compound  symmetry  theory  result
MoIr  P4/mmm, tetragonal  hybrid DFT (HSE06)  conventional cell volume (Z = 1) 29.02 Å³
BaThO3  Pm-3m  DFT (r2SCAN)  conventional cell volume 95.70 Å³; number of formula units Z 1
pyrite-type ZnS2  -  DFT (LDA)  conventional cell volume 197.9 Å³; number of atoms in the cell 12
Ag2CuSn  Pmn21, orthorhombic  DFT-PBEsol  conventional cell volume 134.2 Å³; number of atoms in the cell 8
K2HSBr  P21/m, monoclinic  PET-MAD-S 1.6 (machine-learned potential)  conventional cell volume 283.2 Å³; number of formula units Z 2
HfOI  Pmmn, orthorhombic  r2SCAN+rVV10  conventional cell volume (6 atoms) 138.6 Å³
Hf2TiOs  P4/mmm, tetragonal  DFT (r2SCAN)  conventional cell volume (4 atoms) 73.64 Å³
η-Mn3N2  I4/mmm, tetragonal  DFT-PBEsol  conventional cell volume 91.71 Å³; number of atoms in the cell 10